Ag1 Ru1 (#123) was studied in DFT-PBEsol, where its cell volume equals 29.89 Å³ and its number of formula units Z equals 1. Ge4S3Se (I4/mmm) was studied in DFT-r2SCAN, where its cell volume V equals 324.7 Å³ and its number of formula units Z equals 2. Within DFT-r2SCAN, Pd12 Sb1 Sn3 (#123) is found to have a cell volume (16 atoms) of 257.1 Å³. tetrahydroxydiboron (H4B2O4) (#14) was studied in PET-OMATPES (a learned potential that was trained on r2SCAN), at its own relaxed structure and not DFT's, where its unit cell volume (Z = 4) equals 347.2 Å³. Mg5 O1 Se4 (#71) was studied in DFT-HSE06, where its cell volume V equals 360.9 Å³, its number of formula units Z equals 2 and its volume per atom equals 18.05 Å³. rocksalt rubidium bromide was studied in revPBE, where its unit cell volume equals 375.8 Å³, its number of formula units Z equals 4 and its volume per atom equals 46.98 Å³. Within DFT-r2SCAN, B10 Cs1 F40 Li1 Mg4 (#2) is found to have a unit-cell volume of 883.7 Å³ and a number of formula units Z of 1. Within DFT-PBEsol, As4 La5 P1 (#166) is found to have a cell volume V (hexagonal axes, 30 atoms) of 844.4 Å³ and a volume per atom of 28.14 Å³. Mg4Pt4ZnIn3 (P-43m) was studied in SevenNet-l3i5 (machine-learned potential), where its unit-cell volume equals 252.2 Å³ and its number of formula units Z equals 1. Within SevenNet-0 (machine-learned potential), Pb3 Sn1 Te4 (#123) is found to have a cell volume (Z = 1) of 278.5 Å³ and a volume per atom of 34.81 Å³. Within DFT-HSE06, Ba2Sr3CaO6 (C2) is found to have a cell volume V (24 atoms) of 430.7 Å³. ReTcSe2S2 (P-1) was studied in vdW-DF-cx, where its cell volume (24 atoms) equals 462.2 Å³. Al5 Ir1 Ni3 Pt1 (#99) was studied in DFT-r2SCAN, where its unit-cell volume equals 126.3 Å³, its number of atoms in the cell equals 10 and its volume per atom equals 12.63 Å³. Ga3 La1 Pt1 (#107) was studied in vdW-DF2, where its volume of the conventional unit cell (Z = 2) equals 225.8 Å³ and its volume per atom equals 22.58 Å³. CaCoHg (Pmc21) was studied in DFT-PBE, where its volume of the conventional unit cell (12 atoms) equals 284.2 Å³. Within DFT-r2SCAN, HoMg2 (P63/mmc) is found to have a cell volume (Z = 4) of 306.4 Å³. Ag6 Ba2 Pb1 Sn1 (#38) was studied in SevenNet-0 (machine-learned potential), where its cell volume (20 atoms) equals 546.4 Å³. F8 Pt1 Rh1 (#5) was studied in DFT-r2SCAN, where its volume of the unit cell equals 253.6 Å³ and its number of formula units Z equals 2. Within DFT-PBEsol, S16 Ti15 (#8) is found to have a unit cell volume of 917.6 Å³ and a number of formula units Z of 2. Within DFT-PBEsol, vanadium(III) oxyfluoride (VOF) (#92) is found to have a volume of the conventional unit cell (Z = 4) of 128.5 Å³. Cu1 Pd2 V1 (#123) was studied in vdW-DF3-opt2, where its conventional cell volume (Z = 1) equals 54.39 Å³. Within DFT (LDA), cubic strontium titanate is found to have a cell volume (5 atoms) of 57.66 Å³. Bi1 Cs1 Na1 Tl1 (#160) was studied in PET-MAD-S 1.6 (machine-learned potential), where its cell volume (hexagonal axes, 12 atoms) equals 490.1 Å³. Within PET-OMat-S (machine-learned potential), LuZn2In (Fm-3m) is found to have a conventional cell volume of 318.3 Å³, a number of formula units Z of 4 and a volume per atom of 19.89 Å³.